DFT results

V7S8 [P-1]
functional: r²SCAN
isochoric heat capacity C_V at T = 50 K: 44 J/(mol K)
isochoric heat capacity C_V at T = 100 K: 158 J/(mol K)
isochoric heat capacity C_V at T = 200 K: 286 J/(mol K)
isochoric heat capacity C_V at T = 298 K: 330 J/(mol K)
isochoric heat capacity C_V at T = 600 K: 363 J/(mol K)
isochoric heat capacity C_V at T = 1000 K: 370 J/(mol K)

intermetallic Pd9Ni2Au [P4/mmm, no. 123]
functional: PBEsol+DMFT
electronic specific heat coefficient: 48.20 mJ/(mol K²)

intermetallic ScAuZn11 [C2/m, no. 12]
functional: r²SCAN
energy above the convex hull: 23 meV atom⁻¹
cohesive energy per atom: 2.00 eV atom⁻¹
D(E_F): 0.26 per eV per atom
Sommerfeld constant without mass enhancement: 7.9 mJ/(mol K²)
D_calc: 8.12 g/cm^3
ΔE_f with SOC: -0.190 eV atom⁻¹

B3Rh6Si [P2_1/m, no. 11]
functional: r²SCAN
energy above the convex hull: 62 meV atom⁻¹
cohesive energy per atom: 6.03 eV atom⁻¹
D(E_F): 0.57 per eV per atom
Sommerfeld constant without mass enhancement: 13.5 mJ/(mol K²)
D_calc: 9.46 g/cm^3

YAlSe3 (yttrium aluminum selenide) [Pm, no. 6]
functional: r2SCAN+rVV10
isochoric heat capacity C_V at T = 50 K: 40.0 J/(mol K)
isochoric heat capacity C_V at T = 100 K: 77.5 J/(mol K)
isochoric heat capacity C_V at T = 200 K: 106.5 J/(mol K)
isochoric heat capacity C_V at T = 298 K: 115.5 J/(mol K)
isochoric heat capacity C_V at T = 600 K: 122.5 J/(mol K)
isochoric heat capacity C_V at T = 1000 K: 124.0 J/(mol K)

nickel(II) telluride (NiTe) [R-3m, no. 166], +2% uniaxial strain along [1-100], other dimensions held
functional: PBEsol+DMFT
electronic specific heat coefficient: 4.094 mJ/(mol K²)

S65Sb21Te14 glass
functional: r2SCAN+rVV10
remark: a learned potential made the glass
vibrational entropy at 300 K: 4.49 k_B per atom
zero-point energy per atom: 32.9 meV atom⁻¹

Nb3B2 (niobium boride) [P4/mbm, no. 127], temperature: melting, phases: both
functional: ab initio molecular dynamics (r2SCAN, at a learned potential's melting point)
enthalpy of fusion from ab initio molecular dynamics: 269.0 kJ/mol
solid-to-liquid volumetric change at the melting point: 9.1 %
density ρ in the molten state at the predicted melting temperature (ab initio MD): 6.74 g/cm^3
electronic DOS at E_F of the melt from ab initio molecular dynamics at the calculated melting temperature: 0.64 per eV and atom
V_solid at the calculated melting point T_m (ab initio MD): 13.58 Å3/atom

Y2Rh5GaB2 [P4/mbm]
functional: r²SCAN
energy above the convex hull: 0.0 meV atom⁻¹
cohesive energy per atom: 5.94 eV atom⁻¹
D(E_F): 0.30 per eV per atom
Sommerfeld constant without mass enhancement: 7.1 mJ/(mol K²)
D_calc: 9.21 g/cm^3

BIr2Si2Sr2 [C2/m, no. 12]
functional: r²SCAN
energy above the convex hull: 0.0 meV atom⁻¹
cohesive energy per atom: 5.56 eV atom⁻¹
D(E_F): 0.31 per eV per atom
Sommerfeld constant without mass enhancement: 5.04 mJ/(mol K²)
D_calc: 7.28 g/cm^3
ΔE_f with SOC: -0.789 eV atom⁻¹

AsS2 [C2, no. 5]
functional: r2SCAN+rVV10
isochoric heat capacity C_V at T = 50 K: 20.7 J/(mol K)
isochoric heat capacity C_V at T = 100 K: 40.2 J/(mol K)
isochoric heat capacity C_V at T = 200 K: 60.0 J/(mol K)
isochoric heat capacity C_V at T = 298 K: 67.2 J/(mol K)
isochoric heat capacity C_V at T = 600 K: 72.6 J/(mol K)
isochoric heat capacity C_V at T = 1000 K: 74.1 J/(mol K)

intermetallic Mg4Pd3Ga [P4/mmm, no. 123]
functional: r²SCAN
energy above the convex hull: 44 meV atom⁻¹
cohesive energy per atom: 3.34 eV atom⁻¹
D(E_F): 0.31 per eV per atom
Sommerfeld constant without mass enhancement: 5.92 mJ/(mol K²)
D_calc: 6.19 g/cm^3